First-principles data

* Nb2W2Mo (space group I4/mmm): PET-OMat-S (machine-learned potential) conventional cell volume (10 atoms) 168.5 Å³
* Au5Sb (space group R32): DFT-PBEsol cell volume (hexagonal axes) 325.4 Å³, number of atoms in the cell 18
* Bi2O3F (space group Amm2): r²SCAN+rVV10 unit cell volume (12 atoms) 197.6 Å³
* SnHf2MoS8 (space group P3m1): optB88-vdW volume of the unit cell 259.2 Å³, number of formula units Z 1, volume per atom 21.60 Å³
* Sc7Ni2Te2 (space group Imm2): r²SCAN+rVV10 cell volume 468.8 Å³, number of formula units Z 2, volume per atom 21.31 Å³
* LaInF6 (space group Fm-3m): r²SCAN+D4 cell volume V (Z = 4) 682.0 Å³
* TaNbMoS5Se (space group P1): HSE06+D3(BJ) cell volume V (9 atoms) 160.3 Å³
* BaSrPb (space group P4/nmm): HISS volume of the conventional unit cell 262.6 Å³, number of formula units Z 2
* PbCaO2 (space group Pmma): revPBE cell volume V (8 atoms) 136.0 Å³, volume per atom 17.00 Å³
* Al5As4Sb (space group Imm2): GFN1-xTB (tight binding) unit cell volume (20 atoms) 446.8 Å³
* SrSnS3 (space group Pnma): DFT-r2SCAN unit cell volume (20 atoms) 459.6 Å³
* TiTaMo2 (space group Imm2): PET-OMAD-S (machine-learned potential) conventional cell volume (8 atoms) 127.3 Å³, volume per atom 15.91 Å³
* Mg3Ti2O5 (space group I4/mmm): DFT-r2SCAN unit cell volume (Z = 2) 188.4 Å³
* Pb3Mg2Se2Te3 (space group Imm2): r²SCAN+rVV10 unit cell volume (20 atoms) 580.4 Å³
* MgPb3Se3Te (space group R3m): DFT-PBEsol volume of the conventional unit cell (hexagonal axes, Z = 3) 729.0 Å³
* CoPd5Si3 (space group I-4m2): vdW-DF-cx volume of the unit cell 264.8 Å³, number of formula units Z 2
* cubic GaSb: DFT (LDA) unit cell volume 222.4 Å³, number of atoms in the cell 8, volume per atom 27.80 Å³
* Co2Al3 (space group P-3m1): DFT-PBEsol unit cell volume 66.54 Å³, number of formula units Z 1, volume per atom 13.31 Å³
* Nb3WO8 (space group C2/m): DFT-PBEsol volume of the conventional unit cell 275.4 Å³, number of atoms in the cell 24, volume per atom 11.47 Å³
* Y3Sc2Ga3N8 (space group Cm): DFT-PBEsol unit cell volume (32 atoms) 399.7 Å³
* MnNi2Al4 (space group R-3m): DFT-PBEsol unit cell volume (hexagonal axes, Z = 3) 276.1 Å³
* K4B9C14N5 (space group R3): DFT-r2SCAN cell volume (hexagonal axes) 1263 Å³, number of atoms in the cell 96, volume per atom 13.16 Å³
* α-PbSnF4 (space group P4/nmm): optB86b-vdW unit cell volume 194.2 Å³, number of atoms in the cell 12
* In2AlAsSb2 (space group P3m1): DFT-PBE cell volume 191.8 Å³, number of atoms in the cell 6
* Fe4CoRh (space group C2/m): DFT-r2SCAN volume of the conventional unit cell 146.8 Å³, number of atoms in the cell 12
* Sc6Bi3SbTe2 (space group C2): DFT-PBEsol (remark: doubtful: it relaxed to a cell whose proportions differ from the given one's by over 8%) volume of the unit cell (Z = 2) 607.2 Å³
* AlP (space group R-3m): revTPSS cell volume (hexagonal axes, Z = 6) 254.2 Å³
* HfTi2GeO8 (space group Pmmm): r²SCAN-L unit cell volume 129.6 Å³, number of formula units Z 1, volume per atom 10.80 Å³
* zinc-blende AlSb: DFT-r2SCAN unit cell volume (Z = 4) 235.7 Å³
* WAuSe4 (space group P2/m): DFT-HSE06 conventional cell volume 142.0 Å³, number of formula units Z 1
* Ba2In7Ge (space group P4mm): DFT-r2SCAN conventional cell volume (Z = 1) 295.3 Å³
* Sc2ZnSb4 (space group P-4m2): DFT-r2SCAN conventional cell volume (7 atoms) 170.5 Å³